| compound | space group | theory | mean plasma frequency [eV] |
|---|---|---|---|
| BiCdIn$_{2}$O$_{6}$ | R3 | r2SCAN, from the Fermi surface | 1.36 |
| Cu5Al9TiS20 | R-3m | r2SCAN, from the Fermi surface | 2.13 |
| WRh | Pmma | r2SCAN, from the Fermi surface | 6.73 |
| AcNi$_{5}$ | P6/mmm | r2SCAN, from the Fermi surface | 3.92 |
| Ir$_{4}$GeSi$_{3}$ | Pm | r2SCAN, from the Fermi surface | 4.31 |
| Na7CN2 | P4/mmm | r2SCAN, from the Fermi surface | 3.85 |
| TiWO$_{4}$ | Cmcm | r2SCAN+rVV10, from the Fermi surface | 2.11 |
| Sr2In3 | Fdd2 | r2SCAN, from the Fermi surface | 2.71 |
| YPdAg | Cmcm | r2SCAN+rVV10, from the Fermi surface | 4.27 |